DFT results

Calculations on orthorhombic ordered TiGa₀.₅Al₁.₅ [Cmmm] with r2SCAN meta-GGA yield an E_form of -0.47 eV atom⁻¹. With r²SCAN+rVV10, we obtain for tetragonal AgCmSe₂ [P4̄2₁m] an E_form of -1.33 eV atom⁻¹. With r²SCAN+rVV10, we obtain for monoclinic Ba₂CeBr₈ [C2/m] an E_form of -2.08 eV atom⁻¹. With r2SCAN meta-GGA, we obtain for Ta₂AlC MAX phase an E_form of -0.59 eV atom⁻¹. With r2SCAN meta-GGA, we obtain for orthorhombic Sc₄GeSe₂ [Cmcm] an E_form of -1.32 eV atom⁻¹. With r2SCAN meta-GGA, we obtain for tetragonal Au₄In₃Sb [I4/mmm] an E_form of -0.18 eV atom⁻¹. Calculations on hexagonal Ba₂CuAuP₂ [P6̄m2] with r²SCAN+rVV10 yield an E_form of -0.95 eV atom⁻¹. Calculations on cubic La₄CoAl [F4̄3m] with r2SCAN meta-GGA yield an E_form of -0.16 eV atom⁻¹. With HSE06 hybrid DFT, we obtain for monoclinic InGaNAs [Pm] (remark: doubtful: it includes the strain energy of another functional's geometry) an E_form of 0.01 eV atom⁻¹. With r2SCAN meta-GGA, we obtain for monoclinic Co₃RhSi₂ [P2₁/m] an E_form of -0.41 eV atom⁻¹. Calculations on monoclinic Ba(O₂)₃ [C2/c] with r2SCAN meta-GGA yield an E_form of -0.83 eV atom⁻¹. Calculations on CsCl-type TiOs with r2SCAN meta-GGA yield an E_form of -0.81 eV atom⁻¹. With r2SCAN meta-GGA, we obtain for hexagonal HfRuGa [P6̄2m] an E_form of -0.70 eV atom⁻¹. Calculations on trigonal Cs₃K₂CeF₉ [P3̄m1] with r2SCAN meta-GGA yield an E_form of -3.31 eV atom⁻¹. With r²SCAN+rVV10, we obtain for monoclinic PbAlBrCl₄ [C2/m] an E_form of -1.55 eV atom⁻¹. With r²SCAN+rVV10, we obtain for monoclinic AgTeCl₅ [Cc] an E_form of -0.71 eV atom⁻¹.